Simulation summary

HSEsol predicts that TaNb₃As₄Se₄ (space group C2) (at 10 GPa) has a calculated band-gap energy of 0.00 eV.